DFT results

[r²SCAN+rVV10] NbPo2 (R3m, #160): spontaneous magnetization = 0.12 T, DOS spin polarization at EF = -31 %